Calculated properties

Task: estimate the r2SCAN with HSE06's shift result for amorphous GeTeSe (atomic ratio Ge:Te:Se = 46:41:13) (remark: a learned potential made the glass).
Answer: n(1550 nm) 4.356

Task: estimate the r2SCAN with HSE06's shift result for amorphous Sb44S39Te17 (remark: a learned potential made the glass).
Answer: n(1550 nm) 3.752

Q: What does r2SCAN with HSE06's shift give for amorphous SnSe (atomic ratio Sn:Se = 15:85) (remark: a learned potential made the glass)?
A: The n(1550 nm) is 2.697.

Q: What does r2SCAN with HSE06's shift give for amorphous GeTeSe (atomic ratio Ge:Te:Se = 29:61:10) (remark: a learned potential made the glass)?
A: The n(1550 nm) is 3.989.

Q: What does r2SCAN with HSE06's shift give for amorphous GeAsSeS (atomic ratio Ge:As:Se:S = 28:10:53:9) (remark: a learned potential made the glass)?
A: The n(1550 nm) is 2.587.

Task: estimate the r2SCAN with HSE06's shift result for amorphous GeTe (atomic ratio Ge:Te = 37:63) (remark: a learned potential made the glass).
Answer: n(1550 nm) 4.512

Task: estimate the r2SCAN with HSE06's shift result for amorphous GeSbTe (atomic ratio Ge:Sb:Te = 28:16:56) (remark: a learned potential made the glass).
Answer: n(1550 nm) 4.954

Task: estimate the r2SCAN with HSE06's shift result for amorphous SbTe (atomic ratio Sb:Te = 34:66) (remark: a learned potential made the glass).
Answer: n(1550 nm) 5.116